Calculated properties

- As₂Na₈Se [C2/m, monoclinic]: r2SCAN+rVV10 (remark: without LO-TO splitting) top optical phonon 237 cm-1
- Ba₄FeIr₂O₁₀ [Cmc2₁, orthorhombic]: DFT-HSE06 sizes of the largest moments within atomic spheres (Fe) 3.78 μB, sizes of the largest moments within atomic spheres (Ir) 0.49 μB, sizes of the largest moments within atomic spheres (O) 0.26 μB
- CoMn [Pmm2, orthorhombic]: DFT-r2SCAN resistivity times mean free path along worst axis 17.7 ×10⁻¹⁶ Ω m², spin polarisation of current 11 %
- C₆H₇CdI₂NO [P-1, triclinic]: r2SCAN+rVV10 energy of formation -0.20 eV/atom
- chalcopyrite CuAlS2 [I-42d], N on S's site, in the growth that favours it most: r2SCAN with HSE06 band edges formation energy with Fermi level at valence band top (charge 0) 1.80 eV, formation energy with Fermi level at valence band top (charge -1) 2.81 eV
- SC16 AsGa [Pa-3, cubic], under uniaxial strain of +2% in the [001] direction: SevenNet-l3i5 (machine-learned potential) lowest optical phonon at the zone centre (negative if imaginary) 58.99 cm⁻¹
- CdZn4S3Se2 [R3m]: vdW-DF2 volume 24.5 Å³/atom
- Ca₂F₈Si [C2/m, monoclinic], (010)-oriented surface, top layer 2 F, then Ca₂SiF₄, from the bulk band edges: DFT-HSE06 surface electron affinity 0.28 eV
- AsInS₂ [R3m, rhombohedral]: DFT-r2SCAN mean electron mass 0.37 m_e
- MgPdF₆(01-12)/CuInSe₂(101) heterointerface: r2SCAN+rVV10 with HSE06 band edges valence offset (film less substrate) -3.16 eV, conduction offset (film less substrate) 0.338 eV
- CaPd₇ [Fm-3m, cubic]: DFT-r2SCAN elastic constant (C11) 176 GPa, elastic constant (C12) 131 GPa, elastic constant (C44) 61.3 GPa
- O₄UZn [Cmmm, orthorhombic]: DFT-r2SCAN electrons per atom (filled shells, O 2p) 4.7, band centre from the valence band top (filled shells, O 2p) -2.46 eV
- Ca₄O₆Sn [R-3c, rhombohedral]: DFT-HSE06 calculated band gap 5.18 eV
- AsCs₂Rb [Fm-3m, cubic]: SevenNet-l3i5 (machine-learned potential) energy of formation -0.18 eV/atom
- CdGeTe₄Tl₂ [I-42m, tetragonal], valence-band holes: HSE06 with spin–orbit coupling highest power factor over relaxation time (300 K) 3.8 ×10¹⁰ W/(m K² s), highest power factor over relaxation time (600 K) 8.9 ×10¹⁰ W/(m K² s), highest power factor over relaxation time (900 K) 15 ×10¹⁰ W/(m K² s)
- C₆H₂PO₂F₅ [P2₁, monoclinic], V_F center, 2a site at (0.21, 0.46, 0.24): DD-RSH-CAM transition level above valence band (0/-1) 4.66 eV, transition level below conduction band (0/-1) 2.71 eV